First-principles data

compound & symmetry & case & method & remark & result \\
\hline
rhombohedral LiFeO$_3$ & #148 & Co$_{\mathrm{Fe}}$, 1 of 8 replaced & mBEEF & - & cell spin magnetic moment 1 μ_B; largest single-site spin moment (m$_{max}$) 2.367 μ_B \\
monoclinic SrAgVO$_4$ & #11 & Mo$_{\mathrm{V}}$, 1 of 4 replaced & AM05 & doubtful: the moment doesn't fit the electron count, so bands are partly filled on this k-mesh & cell spin magnetic moment 0.850 μ_B; largest single-site spin moment (m$_{max}$) 0.333 μ_B \\
triclinic CsSnFBr$_2$ & #2 & neutral Va$_{\mathrm{Cs}}$, 30-atom supercell & PBEsol & doubtful: it relaxed to a cell whose proportions differ from the given one's by over 8% & cell spin magnetic moment 1 μ_B; largest single-site spin moment (m$_{max}$) 0.132 μ_B \\
trigonal K$_2$PdNiH$_6$ & #164 & Al$_{\mathrm{Ni}}$, 1 of 6 replaced & r2SCAN & doubtful & cell spin magnetic moment 0.868 μ_B; largest single-site spin moment (m$_{max}$) 0.224 μ_B \\
orthorhombic Al$_2$O$_3$ & #60 & Ni$_{\mathrm{Al}}$, 1 of 16 replaced & mBEEF & - & cell spin magnetic moment 1 μ_B; largest single-site spin moment (m$_{max}$) 0.828 μ_B \\
monoclinic ordered Ge$_{1.5}$Si$_{1.5}$N$_4$ & #9 & neutral Va$_{\mathrm{Si}}$ (site 1 of 3), 28-atom supercell & r2SCAN & - & cell spin magnetic moment 4 μ_B; largest single-site spin moment (m$_{max}$) 0.695 μ_B \\
InGaAl2N4 & P3m1 & C substituting for N (site 7 of 8), 1 in 24 & r2SCAN & doubtful: the moment doesn't fit the electron count, so bands are partly filled on this k-mesh & cell spin magnetic moment 0.750 μ_B; largest single-site spin moment (m$_{max}$) 0.291 μ_B \\
chalcopyrite CuGaS2 & I-42d & Ti substituting for Ga, 6.25% Ti & PBEsol & - & cell spin magnetic moment 1 μ_B; largest single-site spin moment (m$_{max}$) 0.702 μ_B \\
LaSe2 & Pma2 & As substituting for Se (site 4 of 4), 1 in 16 & HSE06 & doubtful & cell spin magnetic moment 0.000 μ_B; largest single-site spin moment (m$_{max}$) 0.000 μ_B \\
orthorhombic CsCdZn$_3$As$_3$ & #25 & neutral Zn$_{\mathrm{i}}$, 32-atom supercell & r²SCANh & doubtful & cell spin magnetic moment 0.500 μ_B; largest single-site spin moment (m$_{max}$) 0.131 μ_B \\
tetragonal Hf$_2$N$_2$O & #139 & As$_{\mathrm{O}}$, 1 of 5 replaced & r2SCAN & - & cell spin magnetic moment 1 μ_B; largest single-site spin moment (m$_{max}$) 0.355 μ_B \\
RbNiC2N2Cl & I4/mmm & neutral C-on-Cl antisite, 28-atom cell & PBEsol & doubtful: the moment doesn't fit the electron count, so bands are partly filled on this k-mesh & cell spin magnetic moment 2.875 μ_B; largest single-site spin moment (m$_{max}$) 1.445 μ_B \\
rhombohedral Mg$_3$MoO$_6$ & #146 & neutral Mg$_{\mathrm{Mo}}$, 70-atom supercell & PBEsol & - & cell spin magnetic moment 4 μ_B; largest single-site spin moment (m$_{max}$) 0.479 μ_B \\
orthorhombic Al$_6$As$_5$Sb & #21 & neutral Va$_{\mathrm{As}}$ (site 2 of 3), 24-atom supercell & HSE06 & doubtful & cell spin magnetic moment 0.251 μ_B; largest single-site spin moment (m$_{max}$) 0.022 μ_B \\
trigonal MoZnInF$_6$ & #149 & neutral In$_{\mathrm{i}}$, 27-atom supercell & HSE06 & doubtful & cell spin magnetic moment 8 μ_B \\
defect stannite ZnGa$_2$Se$_4$ & #121 & Ge$_{\mathrm{Ga}}$, 1 of 10 replaced & PBEsol & doubtful: the moment doesn't fit the electron count, so bands are partly filled on this k-mesh & cell spin magnetic moment 0.639 μ_B; largest single-site spin moment (m$_{max}$) 0.098 μ_B \\
rhombohedral Mn$_3$FeS$_6$ & #148 & Ni$_{\mathrm{Mn}}$ (site 1 of 2), 1 of 9 replaced & HSE06 & doubtful & cell spin magnetic moment 36 μ_B; largest single-site spin moment (m$_{max}$) 4.230 μ_B \\
Na3HS2O8 & P21/c & P substituting for O (site 2 of 8), 1 in 32 & r2SCAN & - & cell spin magnetic moment 1 μ_B; largest single-site spin moment (m$_{max}$) 0.126 μ_B \\
rhombohedral KTlI$_2$ & #166 & Pb$_{\mathrm{Tl}}$, 1 of 7 replaced & MS-PBEl & - & cell spin magnetic moment 0.999 μ_B; largest single-site spin moment (m$_{max}$) 0.291 μ_B \\
cubic Sc$_2$IrCo & #225 & neutral Va$_{\mathrm{Sc}}$, 32-atom supercell & r²SCAN+rVV10 & doubtful & cell spin magnetic moment 4.653 μ_B \\
B1 PbS & - & W$_{\mathrm{Pb}}$, 1 of 16 replaced & BLYP & doubtful: the moment doesn't fit the electron count, so bands are partly filled on this k-mesh & cell spin magnetic moment 3.28 μ_B; largest single-site spin moment (m$_{max}$) 2.244 μ_B \\
trirutile-type Li$_2$TiF$_6$ & - & O$_{\mathrm{F}}$ (site 1 of 2), 4.17% O doping & PBEsol & - & cell spin magnetic moment 1 μ_B; largest single-site spin moment (m$_{max}$) 0.707 μ_B \\
monoclinic Rb$_2$ZrCl$_4$Br$_2$ & #12 & In$_{\mathrm{Zr}}$, 1 of 4 replaced & AM05 & doubtful: the moment doesn't fit the electron count, so bands are partly filled on this k-mesh & cell spin magnetic moment 0.842 μ_B; largest single-site spin moment (m$_{max}$) 0.137 μ_B \\